With DD-RSH-CAM, we obtain for a Pb atom occupying a Bi lattice site (PbBi) in ε-Bi2O3 (space group Pccn) a transition level above valence band (+1/-1) of 1.35 eV and a transition level below conduction band (+1/-1) of 2.60 eV.
Calculations on a H interstitial defect (H_i) in rhombohedral Rb2Cd(SeO3)2 (space group R-3m) with r²SCAN with HSE06 band edges (remark: further charges may be stable) yield a transition level above valence band (+1/-1) of 3.38 eV and a transition level below conduction band (+1/-1) of 2.06 eV.
Calculations on a Se-on-Sb antisite (SeSb) in antimonselite (Sb2Se3) (Wyckoff position 4c at (0.03, 0.25, 0.17)) with HSE06 yield a transition level above valence band (+1/-1) of 0.54 eV and a transition level below conduction band (+1/-1) of 0.90 eV.
With HSE06, we obtain for an As vacancy (VAs) in tetragonal ZnGa2SiAs4 (space group I-42m) (remark: further charges may be stable) a transition level above valence band (+1/0) of 0.77 eV, a transition level below conduction band (+1/0) of 0.91 eV, a transition level above valence band (0/-1) of 0.87 eV, a transition level below conduction band (0/-1) of 0.80 eV, a transition level above valence band (-1/-3) of 1.37 eV and a transition level below conduction band (-1/-3) of 0.31 eV.